compound & space group & method & result \\
\hline
ordered WTiGe$_{0.5}$Si$_{3.5}$ & P4mm & r2SCAN+D3(BJ)-ATM & unit cell volume 164.9 Å³; number of atoms in the cell 12 \\
uzonite (tetraarsenic pentasulfide) & - & optPBE-vdW & unit cell volume 482.5 Å³; number of atoms in the cell 18; volume per atom 26.81 Å³ \\
LaNiSi & P2$_1$/c & r2SCAN & unit cell volume (12 atoms) 241.6 Å³; volume per atom 20.13 Å³ \\
Sc2PdSi2 & P4/mbm & PBEsol & unit cell volume (Z = 2) 165.3 Å³ \\